| Compound | Symmetry | Method | Computed VBM–CBM gap [eV] |
|---|---|---|---|
| orthorhombic NaGeNO | Pmmn | mTASK | 2.89 |